| Crystal | Space group | Theory | Cell volume V (Z = 2) [Å³] |
|---|---|---|---|
| tetragonal CsCuZnAl4Ge4S12 | I-4 | r2SCAN+rVV10 | 1032 |